Calculations on a sheet of InSbSeTe2 (two layers, turned 180°, Te over In) with MACE-MPA-0+D3(BJ) (machine-learned potential) yield an interlayer binding energy of the bilayer of 0.453 J/m2.
With r²SCAN, we obtain for SrPt2Si2 in I4/mmm a magnetic moment per atom of 0.00 μB/atom.
With HSE06, of the electrons alone, at long wavelengths, we obtain for triclinic Mo2 O15 Te2 W1 in P1, No. 1 a real part of the refractive index of 2.284 and a linear birefringence of 0.075.
Calculations on Sr4Al6O12Te in I-43m with r²SCAN yield a magnetic moment per atom of 0.00 μB/atom.
With r²SCAN, we obtain for a sheet of CdP2SnS6 in R-3 (3 layers) (remark: doubtful: it includes the strain energy of another functional's geometry) a cleavage energy of 0.03 J/m2.
Calculations on tetragonal Ca1 In5 Sn2 in P4/mmm, No. 123 with PBEsol with the coupling to phonons yield an electronic specific heat coefficient γ of 20.70 mJ/(mol K²).
With LDA, we obtain for orthorhombic Pd1 Zn2 in Pnma, No. 62 a formation energy per atom of -0.45 eV atom⁻¹.
With SevenNet-l3i5 (machine-learned potential), we obtain for rhombohedral Pt1 Rh1 in R-3m, No. 166 a formation energy per atom of -0.02 eV atom⁻¹.
Calculations on α-mercury sulfide with HSE06 yield a computed min. direct gap of 2.26 eV. When it is measured, the band gap is 2.1 eV (red HgS).
Calculations on EuMg2H6 in P4/mmm with r²SCAN yield a computed electronic band gap of 0.00 eV.
With r²SCAN, we obtain for orthorhombic beryllium hydroxide in P2_12_12_1, No. 19 a formation energy per atom of -1.82 eV atom⁻¹. As measured, Be(OH)2 (P212121) has a formation enthalpy of -216.5 kcal/mol (beta, 298 K).
With r2SCAN+rVV10, we obtain for rhombohedral Bi2 Cs2 Pb1 Te5 in R3m, No. 160 a lowest optical phonon frequency at Γ of 20 cm⁻¹, an ω_max(Γ) with LO–TO splitting of 142 cm⁻¹ and a mean polar phonon frequency of 59 cm⁻¹.
Calculations on rhombohedral B4 Sc3 in R-3m, No. 166 with r²SCAN yield a smallest principal plasma frequency of 3.30 eV, a maximum plasma frequency over all directions of 4.65 eV, a √⟨v_F²⟩ of 3.98 10⁵ m/s, a resistivity scaling figure of merit ρ0 × λ of 11.7 10⁻¹⁶ Ω m², a ρλ along the best axis of 9.6 10⁻¹⁶ Ω m² and a ρλ along the worst axis of 21.1 10⁻¹⁶ Ω m².
With a learned potential, quasi-harmonic to first order, on a structure that the potential relaxed and DFT didn't, we obtain for NaBa2LuSi2O8 in C2/c an average linear thermal expansion coefficient at 300 K (machine-learning potential) of 11.8 ×10⁻⁶ K⁻¹, a mean linear thermal expansion coefficient from 300 to 1000 K predicted by a machine-learning potential of 12.9 ×10⁻⁶ K⁻¹, an average Grüneisen parameter at 300 K from a machine-learning potential of 1.40 and an αV KT (300 K, ML potential) of 2.98 MPa/K.
Calculations on rhombohedral Ag1 Pt1 in R-3m, No. 166 (fixed PtCu cell) with r²SCAN yield a lowest Γ-point phonon frequency excluding acoustic modes (imaginary reported as negative) of 131.2 cm⁻¹.
With r²SCAN, we obtain for tetragonal Ba1 O6 Pb1 Ti2 in I4mm, No. 107 a modulus of rigidity (G) of 56 GPa and a modulus of elasticity of 140 GPa.
Calculations on rhombohedral F5 Li1 Na4 in R-3m, No. 166 with HSE06@PBE yield a computed largest Eg near the Fermi energy of 8.663 eV and a computed HOMO-LUMO gap of 8.663 eV.
With r²SCAN, we obtain for rhombohedral zinc hexafluorozirconate in R-3, No. 148 a volume of 14.7 Å3/atom.
With PBEsol, we obtain for trigonal I1 La2 in P-3m1, No. 164 (remark: the magnetic order is undecided) a highest magnetic moment on any atom of 0.12 Bohr magnetons, a net magnetization of 0.06 T, a magnitude of the spin polarisation of the Fermi-level density of states of 17 % and an energy change from FM to the most stable non-FM ordering of 1 meV per magnetic atom.
With GW (G0W0 from PBEsol), we obtain for 2H-silicon carbide in P6_3mc, No. 186 (at 6 GPa) a computed minimum direct energy gap of 5.043 eV. Experiment gives SiC (cubic, F-43m) at ambient pressure a smallest direct gap of 6.0 eV (300 K).
Calculations on PbBiCuFe2S6 in Cm (transition: Néel) with r2SCAN fit to orders, Monte Carlo yield an antiferromagnetic ordering temperature T_N by total-energy mapping of 674 K.
With r2SCAN+rVV10, we obtain for cubic copper monotelluride in F-43m, No. 216 a photon-energy span of the optically clear window above the lowest-lying plasmon mode of 0.11 eV, a width of the photon-energy range with indefinite permittivity of 0.00 eV, a chroma in the L*a*b* color space of 76, a CIE L* of 88, a redness (a*) of -9 and a b* value of 76.
Calculations on zinc-blende GaP in F-43m (-1.5% biaxial strain in the (001) plane) with PBE yield a hole effective mass (harmonic mean over directions) of 0.218 m0. Measurements on unstrained GaP (zincblende, F-43m) find a hole mass of 0.5 m_e (300 K).
With PBE+D3(BJ), we obtain for ZnCl2 in R-3m a static k value of 9.3.